r²SCAN+rVV10 gives Cl₆Mo in Im3̄m a unit cell volume of 470.9 Å³, a number of atoms in the cell of 14 and a volume per atom of 33.64 Å³.

r²SCAN+U predicts that scheelite-type MoO₄Sr has a conventional cell volume (Z = 4) of 350.9 Å³.

rev-vdW-DF2 gives BiLiMgPt in F4̄3m a volume of the conventional unit cell of 297.7 Å³ and a number of atoms in the cell of 16.

r²SCAN+rVV10 gives InN in P6̄m2 a unit cell volume (Z = 1) of 25.88 Å³.

r²SCAN+U gives F₃FeRb in Cmmm a unit cell volume of 145.2 Å³, a number of atoms in the cell of 10 and a volume per atom of 14.52 Å³.

r2SCAN meta-GGA gives HfInN₃Zn in R3m a volume of the unit cell (hexagonal axes, Z = 3) of 221.6 Å³.

r2SCAN meta-GGA gives BaSiTe₃ in P1̄ a unit cell volume (Z = 2) of 375.3 Å³.

r²SCANh predicts that A15 Nb3Ge in Pm-3n has a unit-cell volume of 135.5 Å³ and a number of formula units Z of 2.